Calculated properties

Compound	Symmetry	Theory	Result
Ti3V2Si3	P6_3/mcm, No. 193	DFT-r2SCAN	magnetic moment 0.00 Bohr magnetons per atom
Tl2WCl2F4	C2/m	DFT-HSE06	magnitude of the largest W magnetic moment within atomic spheres 0.88 Bohr magnetons
AgCu3	Pmmm, No. 47	DFT-HSE06	calculated band gap 0.00 eV
CaY2Ag6	P6/mmm, No. 191	DFT-r2SCAN	K0 65 GPa